formula & symmetry & theory & 3d-projected local density of states at the Fermi level per eV per cobalt atom & 4d-projected local density of states at the Fermi level per eV per palladium atom & 4s-projected local density of states at the Fermi level per eV per arsenic atom & 4p-projected local density of states at the Fermi level per eV per arsenic atom \\
\hline
CoPd$_{5}$As & #123 & DFT-r2SCAN & 0.31 & 0.18 & 0.057 & 0.32 \\